Simulation summary

orthorhombic HgCu₂TeI₂ in Cmc2₁ by r2SCAN+rVV10 -> magnetic moment 0.00 μB/formula unit
monoclinic Ac₂Sr₂₉O₃₂ in C2/m by DFT (r2SCAN) -> total spin moment 0.00 μB per formula unit
HfNbNi2 in Pmmn by DFT (r2SCAN) -> net magnetic moment 0.00 μB per formula unit
orthorhombic In₃La₄Si in Pmm2 by DFT (r2SCAN) -> total spin moment 0.00 μB per formula unit
rhombohedral carbonyl sulphide in R3m by HSE06+D3 -> net magnetisation 0.00 μB per formula unit
rhombohedral SnCd₃Cu₉Sb₃Se₁₃ in R3 by hybrid DFT (HSE06) -> magnetic moment per formula unit 0.00 μB
tetragonal BiGa₄AgRh₂Ni₃ in P4/nmm by DFT (r2SCAN) -> magnetic moment 0.00 μB per formula unit
trigonal AlMnNaF₆ in P3̄1c by r2SCAN+U -> magnetic moment 0.00 μB per formula unit
Sm3Lu in P63/mmc by DFT (r2SCAN) (remark: 4f moments left out) -> magnetic moment 0.00 μB per formula unit
MnFePt4Ga2 in P4/mmm by PBEsol+SOC -> total magnetic moment per formula unit 7.33 μB
Pd2SbO6 in P42/mnm by DFT (r2SCAN) -> magnetic moment 0.00 μB per formula unit
cubic NiBiSe in P2₁3 by r2SCAN+rVV10 -> total spin moment 0.00 μB/formula unit
tetragonal KRbO in P4/nmm by r2SCAN+rVV10 -> magnetic moment per formula unit 0.00 μB
spinel CuRh2S4 in Fd-3m by r2SCAN+rVV10 -> magnetic moment 0.00 μB/formula unit
cubic NiRh₂Ge in Fm3̄m by DFT (r2SCAN) -> net moment per formula unit 0.00 μB
orthorhombic GeNCl in Pmmn by r2SCAN+D4 -> total magnetic moment per formula unit 0.00 μB